Simulation summary

compound & symmetry & theory & remark & enthalpy of formation [eV atom⁻¹] \\
\hline
LiScGeO4 & Pnma & r2SCAN & - & -2.69 \\
W2ZrSe8 & P-3m1, #164 & PET-OMat-S+D3(BJ) (machine-learned potential) & - & -0.21 \\
GaZn5Ca6 & Cmmm, #65 & PBEsol & - & -0.25 \\
Hg2Zn3MgS5Se & Cm, #8 & r2SCAN+rVV10 & - & -0.83 \\
Sr4Ca6PdIr3 & P1 & r2SCAN & - & -0.30 \\
Sn4CuNi & P4/mmm, #123 & BEEF-vdW & doubtful: it includes the strain energy of another functional's geometry & -0.03 \\
Mg2Li3BrO6 & C2/m, #12 & r2SCAN & - & -1.69 \\
TcScGe2 & Immm, #71 & r2SCAN & - & -0.61 \\